1. cubic Ti$_{6}$PtSn (space group Pm$\bar{3}$): r²SCAN average spin moment m$_{s}$ per Ti site including the moments it induces 0.08 μ_B
2. Cu3WO6 (space group Pa-3): r²SCAN+U average spin moment m$_{s}$ per Cu site including the moments it induces 1 μ_B
3. Ba2InRuO6 (space group Fm-3m): r²SCAN average spin moment m$_{s}$ per Ru site including the moments it induces 2.93 μ_B
4. orthorhombic Co(H$_{2}$PO$_{2}$)Cl·H$_{2}$O (space group Pbca): r²SCAN+U+rVV10 average spin moment m$_{s}$ per Co site including the moments it induces 3 μ_B